compound & space group & theory & result & experiment \\
\hline
layered lithium cobalt oxide & - & r2SCAN+rVV10 & D$_{calc}$ 5.17 g/cm^3; decomposition energy ΔE$_{d}$ (compound minus competing phases) -54 meV per atom; E$_{coh}$ 4.87 eV per atom & density = 5.1 g/cm³ (layered, theoretical density) \\
Li5Fe3O8 & P1 & r2SCAN+U & D$_{calc}$ 3.96 g/cm^3; decomposition energy ΔE$_{d}$ (compound minus competing phases) 18 meV per atom & - \\
cubic WPtGe$_{2}$ & Fm$\bar{3}$m & PBEsol & D$_{calc}$ 14.60 g/cm^3; mean nearest-neighbour distance 2.685 Å; unit cell dimension a 6.201 Å; average distance from the Pt site to its 8 nearest neighbors 2.685 Å & - \\
Ag3AuO2 & R-3m & r2SCAN+rVV10 & D$_{calc}$ 5.19 g/cm^3; E$_{coh}$ 3.01 eV per atom & - \\
orthorhombic LiMoSbO$_{6}$ & Pbcn & r2SCAN & D$_{calc}$ 5.26 g/cm^3; decomposition energy ΔE$_{d}$ (compound minus competing phases) 101 meV per atom; E$_{coh}$ 4.86 eV per atom & - \\
rhombohedral BaPtF$_{6}$ & R$\bar{3}$ & r2SCAN & D$_{calc}$ 6.52 g/cm^3; decomposition energy ΔE$_{d}$ (compound minus competing phases) -207 meV per atom; E$_{coh}$ 4.30 eV per atom & - \\
PbNi2F6 & Fm-3m & r2SCAN+U & D$_{calc}$ 5.91 g/cm^3; decomposition energy ΔE$_{d}$ (compound minus competing phases) 60 meV per atom & - \\
rock-salt CoO & Fm-3m & r2SCAN & D$_{calc}$ 6.58 g/cm^3; E$_{coh}$ 4.86 eV per atom & density = 6.44 g/cm³ (single crystal, 298 K), cohesive energy = 911.8 kJ/mol (298.15 K, atomisation enthalpy at 298 K) \\
monoclinic AlVSi2O8 & C2, monoclinic & r2SCAN+U & D$_{calc}$ 2.09 g/cm^3; decomposition energy ΔE$_{d}$ (compound minus competing phases) 98 meV per atom & - \\
hexagonal KCrO$_{2}$ & P6$_{3}$/mmc & r2SCAN & D$_{calc}$ 4.29 g/cm^3; E$_{coh}$ 4.66 eV per atom & - \\
HfOsP & P-62m & r2SCAN & D$_{calc}$ 14.72 g/cm^3; E$_{coh}$ 6.91 eV per atom; DOS at E$_{F}$ 0.615 per eV per atom & - \\
tetragonal RbLiMn$_{2}$Bi$_{2}$ & P4/nmm & r2SCAN+rVV10 & D$_{calc}$ 6.08 g/cm^3; decomposition energy ΔE$_{d}$ (compound minus competing phases) 28 meV per atom; E$_{coh}$ 2.74 eV per atom & - \\
rhombohedral RhTe$_{6}$Br$_{3}$ & R$\bar{3}$c & r2SCAN+rVV10 & D$_{calc}$ 5.96 g/cm^3; decomposition energy ΔE$_{d}$ (compound minus competing phases) -48 meV per atom; E$_{coh}$ 2.88 eV per atom & - \\
monoclinic Sc$_{3}$RhC$_{4}$ & C2/m & r2SCAN & D$_{calc}$ 5.12 g/cm^3; decomposition energy ΔE$_{d}$ (compound minus competing phases) -28 meV per atom; E$_{coh}$ 6.62 eV per atom; DOS at E$_{F}$ 0.19 per eV per atom & - \\
orthorhombic Co$_{2}$O$_{3}$ & Fddd & r2SCAN+U & D$_{calc}$ 6.00 g/cm^3 & Co2O3 (phase not stated): density = 5.18 g/cm³ (given as specific gravity) \\
perovskite LuGaO$_{3}$ & - & PBE & D$_{calc}$ 8.78 g/cm^3; decomposition energy ΔE$_{d}$ (compound minus competing phases) 55 meV per atom; E$_{coh}$ 5.87 eV per atom & LuGaO3 (phase not stated): density = 8.8 g/cm³ \\